{"compound": "Sr3Y2O6", "space_group": "I4/mmm", "method": "r2SCAN", "mean atomic volume [Å³/atom]": 17.1}
{"compound": "Cu (100) [Fm-3m]/GeAsSe (001) [Pnna]", "method": "r2SCAN+rVV10", "remark": "this method failed a lab check: work of separation", "W_sep [J m⁻²]": 1.02}
{"compound": "trigonal Mg3RuZn8", "space_group": "P3m1", "method": "r2SCAN", "absorptive part of the interband relative permittivity at 3 eV": 20, "absorptive part of the interband relative permittivity at 5 eV": 5.4}
{"compound": "triclinic CsGeSeS2", "space_group": "P1", "method": "PBEsol", "isotropic shear modulus μ (Hill approximation) [GPa]": 5.70, "E_Hill [GPa]": 14.58, "maximum zone-centre vibrational frequency of the computational cell [cm⁻¹]": 477.0, "Poisson's ratio νH in the Hill approximation": 0.279, "vL (polycrystal) [km s⁻¹]": 2.216, "isotropic aggregate VS [km s⁻¹]": 1.228}
{"compound": "triclinic C12H2AgBr2N4", "space_group": "P-1", "method": "HSE06 + spin-orbit coupling", "conductivity-to-relaxation-time ratio (undoped, most conductive direction, 300 K) [×10¹⁸ per Ω m s]": 0.00014, "conductivity-to-relaxation-time ratio (undoped, most conductive direction, 600 K) [×10¹⁸ per Ω m s]": 0.056, "conductivity-to-relaxation-time ratio (undoped, most conductive direction, 900 K) [×10¹⁸ per Ω m s]": 0.40, "undoped σ/τ along the second-best conducting axis at 300 K [×10¹⁸ per Ω m s]": 6.9e-05, "undoped σ/τ along the second-best conducting axis at 600 K [×10¹⁸ per Ω m s]": 0.029, "undoped σ/τ along the second-best conducting axis at 900 K [×10¹⁸ per Ω m s]": 0.21}
{"compound": "LaInIrO6", "space_group": "P-31c", "method": "r2SCAN", "elastic stiffness constant C11 [GPa]": 226, "elastic stiffness constant C12 [GPa]": 131, "elastic stiffness constant C13 [GPa]": 98.0, "elastic stiffness constant C33 [GPa]": 137, "elastic stiffness constant C44 [GPa]": 53.3, "elastic stiffness constant C15 [GPa]": 15.7}
{"compound": "orthorhombic Sr4GaTaO8", "space_group": "Cmmm", "method": "r2SCAN", "mean net atomic charge of Sr from Bader analysis [e]": 1.60, "mean net atomic charge of Ga from Bader analysis [e]": 2.00, "mean net atomic charge of Ta from Bader analysis [e]": 2.95, "mean net atomic charge of O from Bader analysis [e]": -1.42}
{"compound": "anorpiment (arsenious sulfide)", "system": "Ge substitutional on As, crystallographic site 2i, (x, y, z) = (0.06, 0.14, 0.33)", "method": "r2SCAN+rVV10 with HSE06 band edges", "(-1/0) CTL above the VBM [eV]": 0.98, "(-1/0) CTL below the CBM [eV]": 1.66}
{"compound": "triclinic C20H16N4O16Pr2", "space_group": "P-1", "method": "HSE06", "remark": "4f levels left out", "calculated minimum direct energy gap [eV]": 4.40}
{"compound": "tetragonal Ce2EuS2F4", "space_group": "I4/mmm", "method": "r2SCAN", "unscreened free-electron (Drude) plasma energy [eV]": 0.77, "lowest-energy plasmon [eV]": 0.72, "transparency window width above the plasmon energy [eV]": 0.00, "solar-weighted absorptance of an optically thick sample [%]": 86, "luminous transmittance of a 10 nm thick film [%]": 92, "mean ε2 over 800–2500 nm (interband only, no Drude term)": 1.8}
{"compound": "BaCaSn", "space_group": "P-62m", "method": "r2SCAN", "absorptive part of the interband relative permittivity at 3 eV": 9.8, "absorptive part of the interband relative permittivity at 5 eV": 5.8}
{"compound": "trigonal TlNpMoO6", "space_group": "P-31c", "method": "r2SCAN", "local magnetic moment on Np [Bohr magnetons]": 1.76}